Y₃Ni₂Ga₄ in C2/m by r2SCAN → average Bader volume per Y atom 15.6 Å3, average Bader volume per Ni atom 19.4 Å3, average Bader volume per Ga atom 21.3 Å3
AgTiF6 in C2/m by r²SCAN+rVV10 → average Bader volume per Ag atom 15.3 Å3, average Bader volume per Ti atom 6.5 Å3, average Bader volume per F atom 14.6 Å3
CsBeGaI₄ in P2₁/m by r²SCAN+rVV10 → average Bader volume per Cs atom 40.3 Å3, average Bader volume per Be atom 2.6 Å3, average Bader volume per Ga atom 25.5 Å3, average Bader volume per I atom 48.7 Å3
LaNiC₂ in Cc by r2SCAN → average Bader volume per La atom 19.7 Å3, average Bader volume per Ni atom 13.1 Å3, average Bader volume per C atom 11.1 Å3
RbTlMn₂Br₆ in C2/c by r²SCAN+U+rVV10 → average Bader volume per Rb atom 29.9 Å3, average Bader volume per Tl atom 32.8 Å3, average Bader volume per Mn atom 15.2 Å3, average Bader volume per Br atom 41.1 Å3
NpSn2Cl8 in C2/m by r²SCAN+rVV10 → average Bader volume per Np atom 18.5 Å3, average Bader volume per Sn atom 22.3 Å3, average Bader volume per Cl atom 31.8 Å3
YMnO₄ in I4₁/amd by r²SCAN+U → average Bader volume per Y atom 11.9 Å3, average Bader volume per Mn atom 7.7 Å3, average Bader volume per O atom 14.7 Å3
Tm₃Rh₃Ga₈ in Immm by r2SCAN → average Bader volume per Tm atom 15.6 Å3, average Bader volume per Rh atom 19.2 Å3, average Bader volume per Ga atom 17.4 Å3
NaYbSe₂ in R3̄m by r2SCAN → average Bader volume per Na atom 9.6 Å3, average Bader volume per Yb atom 15.3 Å3, average Bader volume per Se atom 37.7 Å3
Y₃BiO₆ in Cmc2₁ by r2SCAN → average Bader volume per Y atom 12.6 Å3, average Bader volume per Bi atom 19.9 Å3, average Bader volume per O atom 14.5 Å3
CuPt-ordered InGaP2 in R3m by r2SCAN → average Bader volume per In atom 20.6 Å3, average Bader volume per Ga atom 15.8 Å3, average Bader volume per P atom 27.8 Å3
YSc₄Ga₅ in P4/mmm by r2SCAN → average Bader volume per Y atom 17.0 Å3, average Bader volume per Sc atom 12.3 Å3, average Bader volume per Ga atom 25.6 Å3
Nb₁₁Co₄Ir₉ in Cmmm by r2SCAN → average Bader volume per Nb atom 12.5 Å3, average Bader volume per Co atom 12.5 Å3, average Bader volume per Ir atom 19.6 Å3
Cs₂HgH₂Br₆ in C2/m by r²SCAN+rVV10 → average Bader volume per Cs atom 40.5 Å3, average Bader volume per Hg atom 21.5 Å3, average Bader volume per H atom 4.7 Å3, average Bader volume per Br atom 38.5 Å3
Sc₂Zn₁₇ in R3̄m by r2SCAN → average Bader volume per Sc atom 12.8 Å3, average Bader volume per Zn atom 15.1 Å3
CeU4O10 in R-3m by r²SCAN+U → average Bader volume per Ce atom 16.1 Å3, average Bader volume per U atom 15.9 Å3, average Bader volume per O atom 12.6 Å3